AlBN2 in P3m1, -2.4% (10-10) biaxial strain by PBEsol on HSE06 bands + SOC => electron mobility at 300 K (mean over directions) 104.8 cm²/(V s), electron mobility at 300 K (in the strained plane, on average) 124.8 cm²/(V s), electron mobility at 300 K (normal to the strained plane) 64.79 cm²/(V s)